First-principles data

Formula  Space group  Theory  Average distance from the Al site to its 4 nearest neighbors [Å]
Al2PAs  C2/m, monoclinic  r2SCAN meta-GGA  2.476